Simulation summary

| Crystal | Space group | Functional | Result |
|---|---|---|---|
| cubic OPb3Sn | #221 | MACE-MPA-0 (machine-learned potential) | volume of the unit cell 130.4 Å³; number of formula units Z 1 |
| trigonal Br2La2Sn | #164 | vdW-DF-C09 | volume of the conventional unit cell (Z = 1) 165.0 Å³ |
| orthorhombic Ag2BaSe2SiTe2 | #42 | r2SCAN+rVV10 | unit-cell volume 913.3 Å³; number of atoms in the cell 32 |
| trigonal Nb2Te6Zr | #162 | rev-vdW-DF2 | unit cell volume 245.6 Å³; number of formula units Z 1 |
| CuMnO2 | P-1 | PBEsol | cell volume (4 atoms) 44.66 Å³ |
| orthorhombic Hf3In3Ti2 | #71 | PBEsol | cell volume V 317.7 Å³; number of formula units Z 2 |
| cubic AsCaLi | #216 | HSE06 | unit-cell volume (12 atoms) 247.4 Å³ |
| tetragonal AlLa2 | #140 | r2SCAN | volume of the conventional unit cell (12 atoms) 359.3 Å³ |